Simulation summary

According to hybrid DFT (HSE06), a random alloy of Mg$_{x}$Zn$_{1-x}$SiP$_{2}$ (x = 0.875) in I-42d has a computed band gap with spin-orbit coupling of 2.00 eV and a computed gap bowing of -0.08 eV.

According to r2SCAN+rVV10, La2ThPuSe4 in P2/m has a computed band gap with spin-orbit coupling of 0.00 eV.

At the hybrid DFT (HSE06) level, a random alloy of Mg0.5Zn0.5SiAs2 in I-42d shows a computed band gap with spin-orbit coupling of 1.76 eV and a computed gap bowing of -0.08 eV.

At the DFT (r2SCAN) level, ScZrAu$_{2}$Ga$_{2}$ in P-6m2 shows a computed band gap with spin-orbit coupling of 0.00 eV.

According to r2SCANh, Bi$_{7}$Ga$_{16}$TaS$_{32}$ in I4 has a computed band gap with spin-orbit coupling of 1.58 eV, a density of 4.55 g/cm³ and an energy above competing phases of 48 meV/atom.

At the r2SCAN+rVV10 level, Cm$_{2}$SnI$_{2}$ in P-3m1 shows a computed band gap with spin-orbit coupling of 0.17 eV.

According to DFT (r2SCAN), MnPt$_{12}$Zn$_{3}$ in P4/mmm has a computed band gap with spin-orbit coupling of 0.00 eV.

According to r2SCAN+rVV10, Y$_{4}$AgTeSe$_{2}$ in P2/m has a computed band gap with spin-orbit coupling of 0.00 eV.

At the r2SCAN+U level, Tl$_{2}$Cu$_{3}$CrF$_{12}$ in C2/m shows a computed band gap with spin-orbit coupling of 0.00 eV.

At the hybrid DFT (HSE06) level, AlSnPo in R-3m shows a computed band gap with spin-orbit coupling of 0.00 eV.

According to DFT (r2SCAN), Mg3PtIn in C2/m has a computed band gap with spin-orbit coupling of 0.00 eV.

At the DFT (r2SCAN) level, BaYSn$_{2}$ in P4/mmm shows a computed band gap with spin-orbit coupling of 0.00 eV.

According to DFT (r2SCAN), C14 WFe$_{2}$ has a computed band gap with spin-orbit coupling of 0.00 eV.

At the DFT (r2SCAN) level, Ni$_{3}$Ir in R-3m shows a computed band gap with spin-orbit coupling of 0.00 eV.

According to hybrid DFT (HSE06), Li$_{4}$CrNbTe$_{2}$O$_{12}$ in P1 has a computed band gap with spin-orbit coupling of 2.76 eV.

At the DFT (r2SCAN) level, MgAu$_{2}$Ga$_{3}$ in Immm shows a computed band gap with spin-orbit coupling of 0.00 eV.

According to r2SCAN+rVV10, LaMnSb3 in Pbcm has a computed band gap with spin-orbit coupling of 0.00 eV.

At the hybrid DFT (HSE06) level, ordered Ge$_{0.0625}$Si$_{0.9375}$ in P1 shows a computed band gap with spin-orbit coupling of 1.10 eV.

At the DFT (r2SCAN) level, VPt$_{9}$Ga$_{2}$ in P4/mmm shows a computed band gap with spin-orbit coupling of 0.00 eV.

At the hybrid DFT (HSE06) level, a random alloy of Sc0.125Y0.875AlO3 in Pnma shows a computed band gap with spin-orbit coupling of 6.64 eV.

At the hybrid DFT (HSE06) level, Y2Ni4SbAs3 in P-4m2 shows a computed band gap with spin-orbit coupling of 0.00 eV.

At the hybrid DFT (HSE06) level, Cs$_{4}$Mn$_{3}$SnCl$_{12}$ in Im-3m shows a computed band gap with spin-orbit coupling of 3.66 eV.

According to DFT (r2SCAN), Ca$_{2}$Au$_{15}$Bi$_{2}$ in R-3m has a computed band gap with spin-orbit coupling of 0.00 eV.

According to DFT (r2SCAN), CaAuGe2 in Cmcm has a computed band gap with spin-orbit coupling of 0.00 eV.